1. Cu2 Ga2 Sc1 (Immm): r2SCAN real permittivity ε′ at 633 nm -3.6, imaginary dielectric function ε_2(633 nm) 12
2. Au1 Ni1 S2 (P63/mmc): r2SCAN real permittivity ε′ at 633 nm 7.8, imaginary dielectric function ε_2(633 nm) 8.7
3. Mg1 Sn3 Te4 (P4/mmm): r2SCAN+rVV10 real permittivity ε′ at 633 nm -13, imaginary dielectric function ε_2(633 nm) 36
4. Ag1 N1 Sc3 (Imma): r2SCAN real permittivity ε′ at 633 nm 6.3, imaginary dielectric function ε_2(633 nm) 12
5. Al6 Ba1 Pt4 (P-6m2): r2SCAN real permittivity ε′ at 633 nm -6.5, imaginary dielectric function ε_2(633 nm) 14
6. Cu4 Ho3 Sn4 (Immm): r2SCAN real permittivity ε′ at 633 nm 5.1, imaginary dielectric function ε_2(633 nm) 18
7. Au2 In1 Sb1 (R-3m): r2SCAN real permittivity ε′ at 633 nm -23, imaginary dielectric function ε_2(633 nm) 18
8. Co5 Pt1 S8 (F-43m): r2SCAN real permittivity ε′ at 633 nm 5.8, imaginary dielectric function ε_2(633 nm) 16
9. Ge1 Pr1 Sc1 (I4/mmm): r2SCAN real permittivity ε′ at 633 nm 4.2, imaginary dielectric function ε_2(633 nm) 19
10. Ca2AgGa7 (P-4m2): r2SCAN real permittivity ε′ at 633 nm -0.29, imaginary dielectric function ε_2(633 nm) 28
11. LaIrGa5 (P4/mmm): r2SCAN real permittivity ε′ at 633 nm -3.7, imaginary dielectric function ε_2(633 nm) 19
12. Ni5In3Ge2 (Cmcm): r2SCAN real permittivity ε′ at 633 nm -0.11, imaginary dielectric function ε_2(633 nm) 16